{"compound": "Sc(NH3)Br3", "space_group": "P-1, #2", "method": "r²SCAN+rVV10", "vibrational contribution to the free energy at 50 K [meV/atom]": 141, "vibrational contribution to the free energy at 100 K [meV/atom]": 137, "vibrational contribution to the free energy at 200 K [meV/atom]": 120, "vibrational contribution to the free energy at 298 K [meV/atom]": 96, "vibrational contribution to the free energy at 600 K [meV/atom]": -11, "vibrational contribution to the free energy at 1000 K [meV/atom]": -199}
{"compound": "ScGeO", "space_group": "P4/nmm, #129", "system": "(100)-oriented surface, 5.5 Å thick", "method": "DFT (PBEsol)", "surface energy γ [J/m^2]": 1.19}
{"compound": "Fm-3m Co(110) on Cmcm CaAg(001)", "method": "r²SCAN+rVV10", "W_sep [J/m^2]": 2.36, "shortest film–substrate distance [Å]": 2.54, "ΔΦ (Co relative to CaAg) [eV]": 1.48}
{"compound": "Pd2GaSe", "space_group": "P21/m, #11", "system": "spin-restricted", "method": "r²SCAN+rVV10", "average volume per atom [Å3/atom]": 17.0}
{"compound": "YZr3Zn4", "space_group": "R-3m, #166", "method": "r2SCAN meta-GGA", "real part of the dielectric constant at a wavelength of 633 nm": 3.0, "imaginary relative permittivity (2nk) at 633 nm": 24}
{"compound": "GaN/a-Ba0.6Hf0.4O1.4 interface", "method": "r2SCAN meta-GGA", "remark": "a learned potential made the glass", "density ρ of the insulating film [g/cm3]": 6.249, "optical permittivity of the dielectric": 3.416}
{"compound": "Ba3SrBiO6", "space_group": "R-3, #148", "system": "neutral O vacancy, 18f (0.02, 0.19, 0.38), under oxygen-rich growth conditions", "method": "r2SCAN meta-GGA", "defect formation enthalpy ΔHf [eV]": 2.71}
{"compound": "Na2SrSn", "space_group": "Pmmn", "system": "(101) surface", "method": "r2SCAN meta-GGA", "surface energy γ [J/m^2]": 0.42}
{"compound": "SrGaAlTe4", "space_group": "P4/nbm, #125", "system": "(210)-oriented surface, Te termination above Sr (out of SrGaAl), Te, Te, GaAl (out of SrGaAl) and Te", "method": "r²SCAN+rVV10", "surface energy γ [J/m^2]": 0.44}
{"compound": "vertical arsenene/SnSe heterostructure of monolayers", "method": "r²SCAN+rVV10 with HSE06 band edges", "conduction-band offset (arsenene minus SnSe) [eV]": -0.323}
{"compound": "Ti4AuAsC2", "space_group": "P-6m2, #187", "method": "r2SCAN meta-GGA", "E_form [eV atom⁻¹]": -0.90}
{"compound": "ZnSe", "system": "Cl at the Se position adjacent to H in an interstitial position", "method": "r2SCAN meta-GGA", "remark": "Cl_Se–H_i(+2) is lower with its parts further apart", "binding energy (positive = bound) for Cl_Se^{+} + H_i^{+} -> (Cl_Se–H_i)^{2+} [eV]": -0.46}
{"compound": "MgTiB4", "space_group": "Immm, #71", "method": "r2SCAN meta-GGA", "shear modulus [GPa]": 195, "Young's modulus E [GPa]": 443, "lateral contraction ratio ν": 0.14, "volumetric mass density [g/cm3]": 3.56, "hydrostatic bulk modulus [GPa]": 200, "universal anisotropy factor AU": 0.30}
{"compound": "Ba2AsN2", "space_group": "C2/m, #12", "method": "r²SCAN+rVV10", "Ba-site Vzz [×10²¹ V/m²]": 4.52, "asymmetry parameter η of the Ba EFG tensor": 0.47, "magnitude of CQ(Ba) [MHz]": 25.8, "highest nuclear quadrupole resonance frequency of barium [MHz]": 13.4, "As-site Vzz [×10²¹ V/m²]": 5.71, "asymmetry parameter η of the As EFG tensor": 0.69}
{"compound": "PbIn2ThBr8", "space_group": "P2/m, #10", "method": "r²SCAN+rVV10", "avg. Bader vol. (Pb) [Å3]": 26.1, "avg. Bader vol. (In) [Å3]": 32.2, "avg. Bader vol. (Th) [Å3]": 21.5, "avg. Bader vol. (Br) [Å3]": 40.9}
{"compound": "BaAg2Al5", "space_group": "Immm", "method": "r2SCAN meta-GGA", "intensity reflection coefficient at 450 nm [%]": 63, "intensity reflection coefficient at 550 nm [%]": 65, "intensity reflection coefficient at 633 nm [%]": 62, "intensity reflection coefficient at 650 nm [%]": 60}
{"compound": "EuAl2Ge", "space_group": "Pnma", "system": "(001) surface, ending in Al over EuGe", "method": "r2SCAN meta-GGA", "surface energy γ [J/m^2]": 1.01}
{"compound": "C15H20O2", "space_group": "Cc, #9", "method": "r²SCAN+rVV10 shifted to the HSE06 gap", "n∞": 1.64, "clamped-ion dielectric permittivity ε(∞)": 2.70, "RI at 589 nm": 1.67, "optical anisotropy Δn in the long-wavelength limit": 0.123, "optical birefringence at 589 nm": 0.139, "constringence": 35}
{"compound": "C5H4CaN2O5", "space_group": "P21/c", "method": "r²SCAN+rVV10", "stiffness coefficient c11 [GPa]": 47.1, "stiffness coefficient c12 [GPa]": 29.4, "stiffness coefficient c13 [GPa]": 24.7, "stiffness coefficient c22 [GPa]": 81.9, "stiffness coefficient c23 [GPa]": 49.4, "stiffness coefficient c33 [GPa]": 128}
{"compound": "Ti3VGeSi7", "space_group": "P2, #3", "system": "neutral Ti vacancy (next to 10 Si), 36-atom supercell", "method": "r²SCAN+SOC", "average DOS within approximately ±0.4 eV of the Fermi level [states/eV per atom]": 0.391}
{"compound": "LiSbSe2", "space_group": "R-3m", "method": "r2SCAN meta-GGA", "E_form [eV atom⁻¹]": -0.70}
{"compound": "CdInVCl6", "space_group": "C2, #5", "method": "r²SCAN+U+rVV10", "energy above hull (E_hull) [meV/atom]": 105, "volumetric mass density [g/cm3]": 3.34}
{"compound": "Ca2BiF", "space_group": "P21/c", "system": "(110) surface, 10.6 Å film", "method": "HSE06 hybrid DFT", "surface energy γ [J/m^2]": 0.63}
{"compound": "rhombohedral Sb2Te3(0001)/rhombohedral Al2O3(0001)", "method": "r²SCAN+rVV10", "W_sep [J/m^2]": 0.42, "shortest film–substrate distance [Å]": 3.00, "dipole potential step across the interface [eV]": -0.72}
{"compound": "P-3m1 TiSe2(0001) on Fm-3m CaTe(100)", "method": "r²SCAN+rVV10", "shortest film–substrate distance [Å]": 3.33, "dipole potential step across the interface [eV]": 0.84}
{"compound": "PtSnO4", "space_group": "I41md, #109", "method": "r2SCAN meta-GGA", "bulk modulus [GPa]": 228}
{"compound": "Y2HfIr4Si3", "space_group": "P-4m2", "method": "r2SCAN meta-GGA", "density of states at the Fermi level with spin-orbit coupling [per eV per atom]": 0.36, "spin-orbit-corrected cohesive energy E_coh [eV atom⁻¹]": 6.48}
{"compound": "Ni3Pb", "space_group": "Pm-3m", "system": "on the lattice of Pt3Pb", "method": "DFT (PBEsol)", "min. optical phonon freq. at Γ (imag. as negative) [cm^-1]": -83.83}
{"compound": "FeAsTe", "space_group": "P21/c", "system": "(110) surface, 8.2 Å film", "method": "WC", "calculated electronic band gap [eV]": 0.00}
{"compound": "olivine CoPO4", "system": "Ni at the Co position, 12.5% Ni-doped", "method": "HSE06 hybrid DFT", "remark": "not the ground state; doubtful: two programs disagree under PBEsol", "net μ_spin per cell [Bohr magnetons]": 29}
{"compound": "SnSi9", "space_group": "Imm2, #44", "method": "DFT (PBEsol)", "G_Hill [GPa]": 55.11, "Young's modulus E in the Hill approximation [GPa]": 136.2, "Poisson's ratio (Voigt–Reuss–Hill average)": 0.235, "theoretical Vickers hardness (Hv, empirical model) [GPa]": 8.322, "vL (polycrystal) [km s⁻¹]": 7.406, "transverse sound velocity vt of the polycrystalline aggregate [km s⁻¹]": 4.356}
{"compound": "CrNiRhIr", "space_group": "Pmm2, #25", "method": "r2SCAN meta-GGA", "Cr spin moment magnitude (with SOC) [Bohr magnetons]": 2.24, "Ni spin moment magnitude (with SOC) [Bohr magnetons]": 0.85, "Rh spin moment magnitude (with SOC) [Bohr magnetons]": 0.46, "Ir spin moment magnitude (with SOC) [Bohr magnetons]": 0.45, "net spin magnetisation including spin-orbit coupling [μB per formula unit]": 0.64}